Task: estimate the r2SCAN with HSE06 band edges result for Zr on La's site in La6MoO12 (R-3) (remark: further charges may be stable).
Answer: E(1+/0) - E_VBM 2.70 eV and donor ionization energy (1+/0) 1.02 eV

As measured, V (Im-3m) has a cohesive energy of 123 kcal/mol (298 K). As measured, V (bcc, Im-3m) has a density of 5.96 g/cm³ (298 K).
Q: What does r²SCAN give for cubic V (Pm-3n, no. 223)?
A: The mass density is 6.26 g/cc, the energy relative to competing phases is 41 meV atom⁻¹, the atomisation energy per atom is 4.63 eV per atom and the electronic density of states at the Fermi level N(EF) is 0.75 per eV per atom.

Task: estimate the r2SCAN+rVV10 result for amorphous In17Ge22Te61 (at.%) (remark: a learned potential made the glass).
Answer: ρ 5.61 g/cc

Task: estimate the HSE result for Al on Zn's site next to a vacancy of Ga in InGaZnO4 (P2/m) (an ordered alloy) (remark: the host may rearrange around Al_Zn–v_Ga(+1); Al_Zn–v_Ga can rearrange into a lower defect; the host may rearrange around v_Ga(0); v_Ga can rearrange into a lower defect).
Answer: binding energy Eb for Fermi energy at the valence band edge (isolated defects minus complex) 0.73 eV

Task: estimate the r2SCAN+U result for tetragonal CrNbO4 (I-4m2, no. 119).
Answer: energy above the convex hull 66 meV atom⁻¹ and mass density 4.82 g/cc

Task: estimate the r²SCAN result for cubic Sr4Bi6O19 (I23, no. 197) (remark: signs depend on the cell's orientation).
Answer: 41 component of the linear electro-optic tensor r 0.61 pm/V

Task: estimate the r²SCAN result for tetragonal NiRhSn4 (P4/mmm, no. 123).
Answer: occupation n_5p per Sn atom 2.6 and normalized first moment of the occupied Sn 5p projected density of states about EF -3.83 eV

Task: estimate the r²SCAN result for cubic ScTiIrZn (F-43m, no. 216).
Answer: σ_abs/V for a small spherical nanoparticle in water at λ = 400–700 nm 16 μm²/μm³ and σ_abs/V for a small spherical nanoparticle in water at λ = 700–1350 nm 5.1 μm²/μm³

Q: What does r²SCAN give for Sr2Cu(PO4)2 (C2/m)?
A: The average self-force constant of Sr is 109 N/m, the average self-force constant of Cu is 237 N/m, the average self-force constant of P is 1013 N/m and the average self-force constant of O is 330 N/m.

Task: estimate the r2SCAN with HSE06 band edges result for Sn vacancy in AgSnO(AsO4) (C2/c) (in equilibrium with the phases into which the crystal would decompose).
Answer: defect formation energy at the valence band maximum (q = +1) 5.13 eV, defect formation energy at the valence band maximum (q = -1) 5.73 eV and defect formation energy at the valence band maximum (q = -2) 6.14 eV

Task: estimate the HSE result for triclinic AgTiO3 (P-1, no. 2).
Answer: theoretical direct gap Eg^dir 1.30 eV

Q: What does HSE give for a substitutional Li impurity at the Zn site in tetragonal ordered Hg0.5Zn0.5Se (I-42d, no. 122) (remark: further charges may be stable)?
A: The E(1+/1−) - E_VBM is 0.09 eV and the E_CBM - E(1+/1−) is 0.91 eV.

Task: estimate the r²SCAN result for tetragonal Zr4SiTe2 (I4/mcm, no. 140).
Answer: shear modulus μ 50.2 GPa, elastic modulus (E) 126 GPa, lateral contraction ratio ν 0.26, mass density 6.86 g/cc, bulk modulus 85.3 GPa and universal anisotropy index A^U 0.16

Task: estimate the r2SCAN with HSE06 band edges result for a substitutional Zr impurity at the Y site in orthorhombic Y2ZnS4 (Pnma, no. 62) (at (0, 0, 0), Wyckoff 4a).
Answer: number of unpaired spins in charge state +1 0.00, number of unpaired spins in charge state 0 1 and number of unpaired spins in charge state -1 2

Task: estimate the r2SCAN+rVV10 result for orthorhombic K2NaAgSe2 (Ibam, no. 72).
Answer: EFG Vzz (K) 1.03 ×10²¹ V/m², EFG asymmetry (K) 0.39, magnitude of CQ(K) 1.50 MHz, maximum potassium nuclear quadrupole resonance (NQR) frequency 0.769 MHz, EFG Vzz (Na) -0.28 ×10²¹ V/m² and EFG asymmetry (Na) 0.55

Q: What does r2SCAN+U and HSE06 give for monoclinic MnAsO4 (P21/c, no. 14)?
A: The low-frequency dielectric constant is 10.

Q: What does r²SCAN give for a (110) slab of tetragonal Pt5Au4 (I4/mmm, no. 139) (12.0 Å thick film)?
A: The electronic density of states near the Fermi level (within about 0.2 eV) is 0.926 states/eV per atom.

Q: What does r²SCAN give for triclinic NaAlSn2F8 (P-1, no. 2)?
A: The energy above the convex hull is 52 meV atom⁻¹, the atomisation energy per atom is 4.48 eV per atom, the mass density is 4.01 g/cc and the DFT+SOC formation energy is -2.955 eV per atom.

Task: estimate the GGA-PBEsol result for a (001) slab of orthorhombic La3PSe2 (Immm, no. 71) (6.4 Å thick film).
Answer: theoretical E_gap 0.0 eV

Q: What does r2SCAN+rVV10 give for tetragonal SrGeF4 (P4/nmm, no. 129)?
A: The energy above the convex hull is 86 meV atom⁻¹, the atomisation energy per atom is 4.83 eV per atom and the mass density is 4.65 g/cc.

Q: What does HSE06+SOC give for holes in P4ON6 (Pnnm)?
A: The Seebeck coefficient α for a doping density of 1e+18/cm³ at 900 K is 852 μV K⁻¹, the Seebeck coefficient α for a doping density of 1e+19/cm³ at 900 K is 653 μV K⁻¹, the Seebeck coefficient α for a doping density of 1e+20/cm³ at 900 K is 455 μV K⁻¹ and the Seebeck coefficient α for a doping density of 1e+21/cm³ at 900 K is 256 μV K⁻¹.

Task: estimate the r2SCAN+rVV10 result for Fr2PuO2Cl4 (C2/m).
Answer: effective density of states for holes at room temperature 1.1e+20 cm⁻³, energy offset ΔE to the next same-spin valence band 0.34 eV and energy separation between the spin-up and spin-down valence-band maxima 0.46 eV

Q: What does HSEsol give for tetragonal Sr2NbO4 (I4/mmm, no. 139)?
A: The theoretical E_gap is 0.0 eV.

Experimentally, unstrained HgTe (zincblende, F-43m) has a band gap of 0.0 eV (298 K, zero-gap, direct).
Task: estimate the rVV10 result for zincblende HgTe ((001) plane strained biaxially by +2.4%).
Answer: theoretical E_gap 0.0 eV